Al4Lu3Y in Im-3m
functional: DFT (LDA)
cell volume (16 atoms): 330.7 Å³
volume per atom: 20.67 Å³

Mo2PdCu in Pmma
functional: DFT (r2SCAN)
cell volume: 1165 Å³
number of formula units Z: 20
volume per atom: 14.56 Å³

Zn6S3SeTe2 in P3m1
functional: DFT (PBEsol)
unit cell volume: 270.8 Å³
number of formula units Z: 1
volume per atom: 22.56 Å³

Pd3LaGe in Imma
functional: DFT (PBEsol)
unit cell volume: 388.7 Å³
number of atoms in the cell: 20

CoCO3F in P-1
functional: r2SCAN+U+rVV10
volume of the conventional unit cell: 823.0 Å³
number of atoms in the cell: 72
volume per atom: 11.43 Å³

InGaAsSb in R3m
functional: PBEsol+D3(BJ)
conventional cell volume (hexagonal axes): 329.4 Å³
number of atoms in the cell: 12

LaFBrI in R3m
functional: vdW-DF-C09
cell volume (hexagonal axes, Z = 3): 331.4 Å³

MoWNSi in Pmm2
functional: SevenNet-0 (machine-learned potential)
unit-cell volume: 52.82 Å³
number of formula units Z: 1
volume per atom: 13.21 Å³